MgHfO3 (space group R-3), (10-11) surface, 17.5 Å film
functional: DFT (r2SCAN)
surface electron affinity χ: 2.2 eV

MgMoN2 (space group #194), (10-11) face, terminated by Mo over N, from the bulk band edges
functional: hybrid DFT (HSE06)
surface ionization energy: 3.8 eV

NaLi2Ag2 (space group P4/mmm)
functional: DFT (r2SCAN)
shear modulus μ: 10 GPa
Young modulus: 26 GPa

Ti4C3N (space group #166)
functional: DFT (r2SCAN)
reflectivity for light of wavelength 450 nm: 45 %
reflectivity for light of wavelength 550 nm: 43 %
reflectivity for light of wavelength 633 nm: 37 %
reflectivity for light of wavelength 650 nm: 37 %